First-principles data

| compound | space group | case | theory | remark | result |
|---|---|---|---|---|---|
| monoclinic K3GeSe3 | C2/m, No. 12 | at 300 kelvin | r2SCAN+rVV10 | - | lattice thermal conductivity along the a axis within a single 100 nm grain 0.53 W/mK; κL along b in a single 100 nm grain 0.45 W/mK; lattice thermal conductivity along the c axis within a single 100 nm grain 0.50 W/mK |
| NaCl-type NdTe | - | - | r2SCAN+rVV10 | - | Fermi-level density of states 0.55 per eV per atom |
| chalcopyrite BeGeN2 | - | conduction-band electrons | r2SCAN + SOC | - | Seebeck coefficient at 900 K and a carrier concentration of 1e+18 cm⁻³ -611 uV/K; Seebeck coefficient at 900 K and a carrier concentration of 1e+19 cm⁻³ -414 uV/K; Seebeck coefficient at 900 K and a carrier concentration of 1e+20 cm⁻³ -225 uV/K; Seebeck coefficient at 900 K and a carrier concentration of 1e+21 cm⁻³ -83 uV/K |
| 5H-CaAlSi | P-6m2 | - | r²SCAN | - | ΔHf -0.45 eV per atom |
| orthorhombic ordered Rb0.5Li0.5HI2 | I222, No. 23 | - | r²SCAN | - | lowest q = 0 optical phonon frequency ν_opt (minus sign if imaginary) 23.56 1/cm; mean high-frequency relative permittivity 3.266; n∞ (orientational average) 1.807 |
| trigonal AcVAsO6 | P312, No. 149 | - | r2SCAN+U | - | energy above the hull (EAH) 66 meV/atom; ρ 6.36 g/cm^3; DFT+SOC formation energy -2.584 eV per atom |
| RaAu2F8 | I-4 | - | r²SCAN | - | mean Ra Bader volume 27.1 Å^3; mean Au Bader volume 19.0 Å^3; mean F Bader volume 14.9 Å^3 |
| monoclinic C7H12AlBCl6N2 | P21, No. 4 | - | r2SCAN+rVV10 shifted to the HSE06 gap | - | direct absorption onset at α = 1 μm⁻¹ 3.90 eV; calculated energy difference ΔE (absorption onset minus band gap) 0.01 eV; direct absorption onset at α = 10 μm⁻¹ 3.90 eV; coefficient of direct absorption for 589 nm light 0.00 per μm; ideal solar conversion efficiency of a 0.5 micron thick PV cell without phonon-assisted absorption 0.1 % |
| monoclinic PtSbAs | P21/c, No. 14 | - | r²SCAN | - | Im ε_inter at ħω = 3 eV 25; Im ε_inter at ħω = 5 eV 9.4 |
| orthorhombic Hg3S2I2 | Imma, No. 74 | - | r2SCAN+rVV10 | - | me* (DOS) 0.24 m0; CB effective density of states at 300 K 3e+18 cm^-3; energy of the next conduction band above the lowest one 0.77 eV; mh* 3.5 m0; density of states effective mass of holes 3.8 m0; valence band effective density of states Nv at 300 K 1.9e+20 cm^-3 |
| Na5PuO5 | C2/m | - | r²SCAN | - | magnitude of the spin contribution to the plutonium magnetic moment in the presence of SOC 2.57 Bohr magnetons |
| GeSe homobilayer | - | - | r2SCAN+rVV10 | - | ideal work of separation 0.453 J/m^2; tangential interface stiffness (Kt) 29.2 GPa/nm; interlayer gap measured between outermost atom centers 2.79 Å |
| RuWO5 | Amm2 | -0.75% biaxial strain in the (100) plane | r²SCAN | - | mean atomic volume 12.7 Å3/atom |
| Bi12CoO20 | I23 | - | r2SCAN+U | - | effective mass of electrons 3.70 m0 |
| Zn5Al2S8 | I-4m2 | holes | r2SCAN + SOC | - | Seebeck coefficient at 900 K and a carrier concentration of 1e+18 cm⁻³ 798 uV/K; Seebeck coefficient at 900 K and a carrier concentration of 1e+19 cm⁻³ 600 uV/K; Seebeck coefficient at 900 K and a carrier concentration of 1e+20 cm⁻³ 402 uV/K; Seebeck coefficient at 900 K and a carrier concentration of 1e+21 cm⁻³ 206 uV/K |
| monoclinic CaCdSn2Se4 | P2/m, No. 10 | Sn on the Cd site, in the growth limit that most favours this defect | r2SCAN+rVV10 with HSE06 band edges | further charges may be stable | midgap formation energy 0.23 eV |
| hexagonal SrHOBr | P63mc, No. 186 | - | LDA | - | calculated VBM–CBM gap 4.11 eV |
| tetragonal NaCuO | I4/mmm, No. 139 | at 300 kelvin | r²SCAN | - | a-axis lattice thermal conductivity 5.3 W/mK; κph ∥ b 5.3 W/mK; lattice thermal conductivity along the c axis 5.2 W/mK |
| rhombohedral Cd3PuO6 | R-3, No. 148 | - | r²SCAN | - | ab-plane effective electron mass 14 m0; c-axis electron effective mass 13 m0 |
| rhombohedral BaBi2O4 | R-3m, No. 166 | - | SevenNet-0+D3(BJ) (machine-learned potential) | - | G_Hill 5.70 GPa; polycrystalline Young's modulus (Hill) 16.43 GPa; single-crystal elastic constant C11 94.82 GPa; single-crystal elastic constant C12 79.90 GPa; single-crystal elastic constant C13 17.66 GPa; single-crystal elastic constant C33 52.63 GPa |
| rhombohedral CaMgS2 | R-3m, No. 166 | - | r2SCAN+rVV10 | - | LTC in the direction of easiest heat flow at 300 K from the phonon Boltzmann equation at the r2SCAN level 12.04 W/mK |
| Ba3CaBi2O9 | P-3m1 | (01-12) surface, ending in half a plane of O over BaBi, from the bulk band edges | r²SCAN | - | surface ionization potential (IP) 5.60 eV |
| C15 Laves phase BaPd2 | Fd-3m | holes | r2SCAN + SOC | The undoped crystal's own electrons and holes change the coefficient by 10 μV/K or more up to 10²⁰ per cm³ at 300 K, up to 10²⁰ at 600 K and up to 10²¹ at 900 K, and the second set's often at heavier doping and lower temperature too. Those values, of which some even have their sign reversed, hang on the overlap, and on giving electrons and holes the same relaxation time. HSE06 gives these bands no gap | Seebeck coefficient at 900 K and a carrier concentration of 1e+18 cm⁻³ -47 uV/K; Seebeck coefficient at 900 K and a carrier concentration of 1e+19 cm⁻³ -47 uV/K; Seebeck coefficient at 900 K and a carrier concentration of 1e+20 cm⁻³ -43 uV/K; Seebeck coefficient at 900 K and a carrier concentration of 1e+21 cm⁻³ 15 uV/K |
| Fe2Co2Al3Si | P4/mmm | P4/mmm order with 8% unlike pairs | r²SCAN | doubtful: it includes the strain energy of another functional's geometry | ΔHf -0.38 eV per atom |
| monoclinic ordered Cs0.5Li0.5F | C2/c, No. 15 | - | r²SCAN | - | constant-volume specific heat (Cv, 298 K) 0.486 J/(g K) |
| Mg2Zn4SbAs3 | Cm | - | LDA | doubtful: it includes the strain energy of another functional's geometry | energy of mixing ΔE_mix (reference states: MgZn2As2 and MgZn2Sb2, both in space group P-3m1) 17.62 meV/atom |
| orthorhombic ErSCl | Pmmn, No. 59 | at 600 kelvin | r2SCAN+rVV10 | - | v_median of heat carriers along the axis of smallest κ 0.99 km s⁻¹; median phonon scattering time for heat-carrying modes in the direction of poorest heat conduction 17 ps |
| rhombohedral Mn6Al2BC | R-3m, No. 166 | - | r²SCAN | - | ΔHf -0.20 eV per atom |
| monoclinic KBiSnS3 | P21/m, No. 11 | - | r2SCAN+rVV10 shifted to the HSE06 gap | - | calculated energy difference ΔE (absorption onset minus band gap) 0.31 eV; direct absorption onset at α = 10 μm⁻¹ 2.87 eV; coefficient of direct absorption for 589 nm light 0.00 per μm; ideal solar conversion efficiency of a 0.5 micron thick PV cell without phonon-assisted absorption 15.7 % |
| trigonal Sc2InAl3N6 | P-3m1, No. 164 | biaxial ε∥ = -0.8%, (0001) plane | HSE06 | - | calculated VBM–CBM gap 2.38 eV |
| tetragonal Mg4PdCu | I422, No. 97 | - | r²SCAN | - | electric field gradient (EFG) Vzz at magnesium nuclei -1.72 ×10²¹ V/m²; (Vxx − Vyy)/Vzz at the Mg site 0.64; unsigned quadrupole coupling constant (QCC) of Mg 8.30 MHz; highest Mg NQR frequency 2.33 MHz; electric field gradient (EFG) Vzz at palladium nuclei -9.05 ×10²¹ V/m²; (Vxx − Vyy)/Vzz at the Pd site 0.00 |
| cubic Sr2MnScO6 | Fm-3m, No. 225 | - | r2SCAN+U | - | Im ε_inter at ħω = 3 eV 0.34; Im ε_inter at ħω = 5 eV 4.1 |